{"compound": "PbGe₅", "space_group": "P3m1", "method": "PBE", "unit cell volume [Å³]": 161.6, "number of formula units Z": 1}
{"compound": "Sn₂MgCaO₆", "space_group": "R3", "method": "r2SCAN", "cell volume (hexagonal axes) [Å³]": 368.4, "number of formula units Z": 3, "volume per atom [Å³]": 12.28}